Calculated properties

With r²SCAN+rVV10 with HSE06 band edges, we obtain for an As dopant on a Se site (AsSe) in wurtzite CdSe (No. 186) a ZPL energy for electron capture by the 0 charge state of 0.95 eV, a relaxation energy for electron capture in charge state 0 of 0.18 eV, an avg. phonon energy (e⁻ capture at q = 0) of 19 meV, a lower bound on the Huang–Rhys factor S for electron capture in charge state 0 of 9.4, a classical barrier for nonradiative electron capture in the 0 charge state of 0.80 eV and an emission maximum assuming radiative electron capture by a center of charge 0 of 0.76 eV.

Calculations on MgTiAuZn (F-43m) with PBEsol+DMFT yield a largest lasting magnetic moment of any d shell in the paramagnetic regime of 0.290 μB, a max. d-shell μ_inst of 1.779 μB and a quasiparticle mass renormalisation of 1.226.

Calculations on KFeIrO₆ (No. 5) with r²SCAN+U yield a K-site Vzz of -1.36 ×10²¹ V/m², a η of the EFG at K of 0.34, an absolute value of the nuclear quadrupole coupling constant of potassium of 1.98 MHz, a highest-frequency K NQR line of 1.01 MHz, a Fe-site Vzz of 5.50 ×10²¹ V/m² and a η of the EFG at Fe of 0.40.

Calculations on MgAl₂H₈ (No. 164) with r²SCAN+rVV10 shifted to the HSE06 gap yield a direct absorption onset at α = 1 μm⁻¹ of 6.19 eV, a calculated E_onset − Eg of 0.44 eV, a direct absorption onset at α = 10 μm⁻¹ of 6.49 eV, a direct contribution to the absorption coefficient at 589 nm of 0.00 per μm and a theoretical maximum power conversion efficiency of a 0.5 μm thick solar cell from direct absorption of 0.0 %.

Calculations on AgAuGa₂Te₄ (No. 82) with r²SCAN+rVV10 yield a K/μ of 2.79, a speed of sound (longitudinal) of 3.44 km s⁻¹, a shear sound velocity of 1.70 km s⁻¹, a mean sound velocity vm of 1.91 km s⁻¹, a Debye temperature θD of 183 K and a glass limit of κ_lat of 0.40 W m-1 K-1.

With HSE, we obtain for a Bi dopant on a Ge site (BiGe) in a-Ge–O (33.3 at.% Ge and 66.7 at.% O) (remark: this method missed its lab check; a learned potential made the glass; only 2 of 6 sites gave a value) a standard deviation over sites of the vertical charge transition level above the VBM, charge -2 to -1 of 0.72 eV.

Calculations on La₃ZrPd₁₂ (No. 123) with r²SCAN yield a shear modulus of 54.4 GPa, a Young's modulus E of 143 GPa, a Poisson coefficient of 0.32, a density of 10.4 g/cm3, a bulk modulus of 130 GPa and an AU of 0.03.

With r²SCAN, we obtain for CaIn₄Ga₂ (No. 65) an electronic DOS at the Fermi energy of 0.44 per eV per atom.

Calculations on TaSn₃S₅Se₃ (No. 6) with rVV10 yield a softest optical mode frequency at q = 0 (negative if unstable) of 36.68 cm⁻¹.

Calculations on MgHfRuPt (No. 216) with r²SCAN (remark: metallic, and in good metals electrons carry most of the heat) yield a Wiedemann–Franz estimate of the electron thermal conductivity in PBEsol at room temperature of 70 W m-1 K-1, a K/μ of 1.97, a speed of sound (longitudinal) of 4.84 km s⁻¹, a shear sound velocity of 2.67 km s⁻¹, a mean sound velocity vm of 2.97 km s⁻¹, a Debye temperature θD of 350 K and a glass limit of κ_lat of 0.89 W m-1 K-1.

Calculations on YMnCoP2 (I-4m2) with r²SCAN yield a NN Co–P separation of 2.20 angstrom, a NN Mn–P separation of 2.20 angstrom and a NN Y–P separation of 2.98 angstrom.

Calculations on LaCu (No. 166) with vdW-DF2 yield a calculated energy gap of 0.00 eV.

With r²SCAN, we obtain for Mn4ZnGaN2 (P-6m2) a V/N of 11.9 Å³/atom.

Calculations on Ti₃AlC₂ (No. 194) with r²SCAN+rVV10 yield a magnetization M of 0.00 μ_B/atom.

With HSE, we obtain for AgPd₂F₅ (No. 12) a calculated direct gap Eg^dir of 2.36 eV.

With GGA-PBEsol, we obtain for Sc₃Ru₃Ge₂Si (No. 189) a V/N of 15.4 Å³/atom.